Calculated properties

Formula  Space group  Functional  Calculated VBM–CBM gap [eV]
tetragonal ScHf2Ir3  P4/mmm, #123  r²SCAN+SOC  0.0